First-principles data

Compound & Space group & System & Method & Result \\
\hline
triclinic C$_6$H$_{12}$O$_2$ & P-1 & - & r2SCAN+rVV10 shifted to the HSE06 gap & onset of direct absorption at 1 per μm 7.19 eV; calculated onset above band gap 0.06 eV; onset of direct absorption at 10 per μm 7.85 eV; direct absorption at 589 nm 0.00 per μm; efficiency of an ideal solar cell 0.5 μm thick by direct absorption 0.0 % \\
Ba3HfF10 & Cmcm & at 300 K & r2SCAN meta-GGA & cubic forces at classical thermal displacements percent of harmonic 18; four phonon percent of heat carrying phonons scattering 21; tunnelling percent of conductivity 46 \\
orthorhombic lanthanum ytterbium telluride (La$_2$Yb$_2$Te$_5$) & Pmc2$_1$ & - & r2SCAN+rVV10 & density 7.14 g/cm³; energy above competing phases 14 meV/atom; cohesive energy 4.68 eV/atom; states at Fermi level 0.36 per eV per atom \\
triclinic thallium niobium sulfide (Tl$_4$Nb$_2$S$_{11}$) & P-1 & (110)-oriented surface, TlS$_3$-terminated, with Tl beneath & r2SCAN+rVV10 & tensile surface stress averaged over directions 0.1 N/m \\